When CaScCu₂Ge₂ [P-3m1, No. 164] is calculated with MACE-MPA-0 (machine-learned potential), the softest optical mode frequency at q = 0 (negative if unstable) is 56.93 cm^-1. We ran HISS+SOC on PdNi₂InSb [P3m1, No. 156] and found that its calculated bandgap is 0.00 eV. We ran r²SCAN0 on ScAlO3 perovskite [Pnma] and found that its aggregate shear modulus is 141 GPa, its isotropic modulus of elasticity E is 355 GPa, its polycrystalline Poisson's ratio ν is 0.256, its second-order elastic constant C11 is 490 GPa, its second-order elastic constant C12 is 168 GPa and its second-order elastic constant C13 is 147 GPa. Measurements on it find a shear modulus of 140 GPa (perovskite, isotropic aggregate value). When monolayer InSe contacted by Pd(110) is calculated with r²SCAN+rVV10, the unrelaxed work of separation W_sep is 1.368 J m⁻², the interlayer distance is 1.95 Å and the work function Φ of the contact is 4.796 eV. We ran r2SCAN on Zr₂Mo₄Ga₃C₃ [C2/c, No. 15] and found that its closest Mo–C contact distance is 2.08 Å, its closest Zr–C contact distance is 2.31 Å and its Ga–Ga nearest-neighbor distance is 2.74 Å. We ran r²SCAN+U on FeTi₄(PO₄)₆ [P-1, No. 2] (at 300 K) and found that its wavenumber below which vibrational modes carry 50% of the heat current is 70 cm^-1 and its wavenumber below which vibrational modes carry 90% of the heat current is 280 cm^-1. We ran r2SCAN on ZrReSi₂ [Pbam, No. 55] and found that its N_4d(EF) of Zr in states/(eV·Zr atom) is 0.64, its N_5d(EF) of Re in states/(eV·Re atom) is 0.93 and its N_3p(EF) of Si in states/(eV·Si atom) is 0.15. We ran r²SCAN+U on Y7Ni4ScF32 [Cm] and found that its bulk modulus B is 81 GPa. We ran r²SCAN+rVV10 on NpO₂F₂ [R-3m, No. 166] (remark: without LO-TO splitting) and found that its ω_max(Γ) is 994 cm^-1. When WCu [P4/mmm] is calculated with LDA, the heat of formation is 0.35 eV atom⁻¹. We ran r2SCAN on Mg₂CrTaN₄ [P2/m, No. 10] and found that its electron band mass is 0.42 mₑ. When the (211) surface of B5O3N3 [Ama2] is calculated with r2SCAN, the surface energy is 1.78 J m⁻². We ran r²SCAN+rVV10 on R-3m LiRhO₂(0001)/Pnma BaI₂(001) and found that its work of separation is 0.576 J m⁻², its minimum interfacial distance is 2.52 Å and its interface dipole potential is -2.23 eV. When Ta₂Ir₅RuGe₄ [I4/mmm, No. 139] (+0.8% biaxial strain in the (001) plane) is calculated with r2SCAN, the cell volume per atom is 14.8 Å^3/atom. When Ba₂Pt₄AgGa₃ [P-4m2, No. 115] is calculated with r2SCAN, the hyperbolic bandwidth is 0.00 eV and the average interband ε₂ between 800 and 2500 nm is 32. We ran r2SCAN on Sc₂ZnN [Cmcm, No. 63] and found that its volume-specific absorption cross-section σ_abs/V of a small sphere in H₂O (400–700 nm) is 21 μm²/μm³ and its volume-specific absorption cross-section σ_abs/V of a small sphere in H₂O (700–1350 nm) is 6.5 μm²/μm³. When Al₃PAsSb [P3m1, No. 156] (+0.8% biaxial strain in the (11-20) plane) is calculated with B3PW91, the calculated bandgap is 1.55 eV. We ran r²SCAN + spin-orbit coupling on B2SeS2 [I41md] and found that its spin-splitting energy ΔE (VB) is 0.00 meV, its CB spin splitting is 0.00 meV and its conduction-band spin-splitting coefficient α is 0.10 eV Å. We ran HSE06 + spin-orbit coupling on Ca₃Ga₂P₄ [C2/c, No. 15] and found that its undoped Seebeck coefficient at 900 K in the density-of-states scattering model is 876 μV K⁻¹. We ran r²SCAN+rVV10 on C₁₃H₁₂AgN₃S₂ [P-1, No. 2] and found that its 24 component of the elastic stiffness tensor in Voigt notation is 0.8 GPa, its 25 component of the elastic stiffness tensor in Voigt notation is -2.7 GPa, its 26 component of the elastic stiffness tensor in Voigt notation is -0.3 GPa, its 34 component of the elastic stiffness tensor in Voigt notation is -0.2 GPa, its 35 component of the elastic stiffness tensor in Voigt notation is 3.3 GPa and its 36 component of the elastic stiffness tensor in Voigt notation is 0.4 GPa. When Ba2SiO4 [P21/m] (-3.6% biaxial strain in the (100) plane, other dimensions held) is calculated with MACE-MPA-0+D3(BJ) (machine-learned potential), the strain energy per atom is 21.02 meV atom⁻¹ and the ⟨σ∥⟩ (tension positive) is -5.799 GPa. When Na₄LiFeF₈ [Cmmm, No. 65] is calculated with r²SCAN+U, the energy above the hull (EAH) is 43 meV atom⁻¹ and the mass per unit volume is 2.72 g/cm3. When Ga₇Te₁₀ [R32, No. 155] is calculated with r²SCAN+rVV10, the bulk modulus B is 25 GPa. We ran r²SCAN+rVV10 shifted to the HSE06 gap on Ba₃Ca₃As₂P₄ [P-62m, No. 189] and found that its n(E ⊥ c) at 589 nm is 2.93 and its index of refraction for c-polarized light (589 nm) is 4.03.